| Compound | Symmetry | Functional | G [GPa] | Young's modulus (Y) [GPa] |
|---|---|---|---|---|
| Sr21Gd2O24 | P2/m | DFT (r2SCAN) | 57 | 142 |